Sc6PdGe2 (P-62m) | DFT (r2SCAN) | Ge 4p electron count per atom (filled states) 3.5 | occupied Ge 4p band center relative to the Fermi level -2.26 eV
VUCsBr6 (P312, #149) | r2SCAN+U+rVV10 shifted to the HSE06 gap | ordinary refractive index at 589 nm 1.78 | refractive index at 589 nm for light polarized along c 1.74
ScSiSe3 (R-3, #148), hydrogen interstitial defect (H_i) | DD-RSH-CAM | (+1/−1) transition level above the valence band 1.56 eV | (+1/−1) transition level below the conduction band 0.81 eV
WFeLaCaO6 (P1, #1) | r2SCAN+U | modulus of elasticity in shear 56.4 GPa | Young's modulus 151 GPa | Poisson's ratio ν 0.33 | crystallographic density D_x 6.84 g/cm³ | hydrostatic bulk modulus 150 GPa | universal anisotropic index 0.24
AlZnPS (R3m, #160), NSP calculation | DFT (r2SCAN) | average volume per atom 20.1 Å3/atom
UCu2K2Se4 (C2/m, #12) | r2SCAN+rVV10 | m_e*[010] 4.0 mₑ | m_e* along [10−1] 46 mₑ
PdLi2P2O7 (Imma, #74), calculated at 300 K | DFT (r2SCAN) | intragrain lattice thermal conductivity along a for a grain size of 100 nm 3.2 W m⁻¹ K⁻¹ | intragranular κ_lat along the b axis (grain size 100 nm) 5.0 W m⁻¹ K⁻¹ | c-axis κ_ph within one 100 nm crystallite 2.2 W m⁻¹ K⁻¹
Pd8BiTe2 (C2/m) | DFT (r2SCAN) | ρλ along the worst axis 26.6 ×10⁻¹⁶ Ω m²
Al4HfC4 (P-3m1, #164) | DFT (r2SCAN) | volume-normalised absorption cross-section of a small spherical particle in water over 400–700 nm 11 μm²/μm³ | volume-normalised absorption cross-section of a small spherical particle in water over 700–1350 nm 3.4 μm²/μm³
Nb2TaYO6 (Cmcm, #63) | hybrid DFT (HSE06) | theoretical electronic band gap 1.98 eV
RhNiP (P4/nmm, #129), (111) slab, NSP calculation | DFT (r2SCAN) | specific surface energy 1.60 J m⁻²
Nb2Sr3O8 (R-3m, #166), electrons as charge carriers | r2SCAN + spin-orbit coupling | Seebeck coefficient S at T = 900 K and doping concentration 1e+18 cm⁻³ -548 μV/K | Seebeck coefficient S at T = 900 K and doping concentration 1e+19 cm⁻³ -352 μV/K | Seebeck coefficient S at T = 900 K and doping concentration 1e+20 cm⁻³ -175 μV/K | Seebeck coefficient S at T = 900 K and doping concentration 1e+21 cm⁻³ -95 μV/K